crystal  space group  theory  result
Rb₃Mg₂H₇ (rubidium magnesium hydride)  I4/mmm  r²SCAN  mean Bader charge (Rb) 0.77 e; mean Bader charge (Mg) 1.65 e; mean Bader charge (H) -0.80 e
Pt-Cu-Zn compound PtCu₅Zn₆  Immm  r²SCAN  mean Bader charge (Pt) -1.01 e; mean Bader charge (Cu) -0.11 e; mean Bader charge (Zn) 0.26 e
κ-Hf₉Mo₄Ni  -  r²SCAN  mean Bader charge (Hf) 0.85 e; mean Bader charge (Mo) -1.34 e; mean Bader charge (Ni) -2.32 e
ordered Mg₀.₂₅Cd₀.₇₅Cl₂  R3̄m  r2SCAN+rVV10  mean Bader charge (Mg) 1.74 e; mean Bader charge (Cd) 1.21 e; mean Bader charge (Cl) -0.67 e
La-Pd-Sn compound La₃Pd₂Sn₃  Cmcm  r²SCAN  mean Bader charge (La) 1.46 e; mean Bader charge (Pd) -1.07 e; mean Bader charge (Sn) -0.75 e
Li₃VSe₂S₂  Cmm2  r2SCAN+rVV10  mean Bader charge (Li) 0.88 e; mean Bader charge (V) 1.51 e; mean Bader charge (Se) -1.00 e; mean Bader charge (S) -1.08 e
Ba₃EuRu₂O₉ (barium europium ruthenium oxide)  P6₃/mmc  r²SCAN  mean Bader charge (Ba) 1.61 e; mean Bader charge (Eu) 1.94 e; mean Bader charge (Ru) 1.96 e; mean Bader charge (O) -1.19 e
RbLiScBr₅ (rubidium lithium scandium bromide)  C2/c  r2SCAN+rVV10  mean Bader charge (Rb) 0.86 e; mean Bader charge (Li) 0.90 e; mean Bader charge (Sc) 1.94 e; mean Bader charge (Br) -0.74 e
FeNi2Pt3  Cmmm  r²SCAN  mean Bader charge (Fe) 0.92 e; mean Bader charge (Ni) 0.36 e; mean Bader charge (Pt) -0.55 e
Nb₂O₂F₃  C2/c  r²SCAN  mean Bader charge (Nb) 2.33 e; mean Bader charge (O) -1.21 e; mean Bader charge (F) -0.75 e
LiTbS₂ (lithium terbium sulfide)  R3̄m  r²SCAN  mean Bader charge (Li) 0.91 e; mean Bader charge (Tb) 1.94 e; mean Bader charge (S) -1.43 e
MnP2S6  C2  r2SCAN+rVV10  mean Bader charge (Mn) 1.33 e; mean Bader charge (P) 1.25 e; mean Bader charge (S) -0.64 e
Rb₂U₂PuTe₆ (rubidium uranium plutonium telluride)  C2/m  r2SCAN+rVV10  mean Bader charge (Rb) 0.80 e; mean Bader charge (U) 1.77 e; mean Bader charge (Pu) 1.61 e; mean Bader charge (Te) -1.12 e
Pb₃V₄O₃F₁₉  Cc  r2SCAN+U  mean Bader charge (Pb) 1.70 e; mean Bader charge (V) 2.45 e; mean Bader charge (O) -0.60 e; mean Bader charge (F) -0.69 e
Ba₂Pd₃P (barium palladium phosphide)  Pmm2  r²SCAN  mean Bader charge (Ba) 1.30 e; mean Bader charge (Pd) -0.63 e; mean Bader charge (P) -0.71 e
Sc3IrO  R-3c  r²SCAN  mean Bader charge (Sc) 1.54 e; mean Bader charge (Ir) -3.09 e; mean Bader charge (O) -1.52 e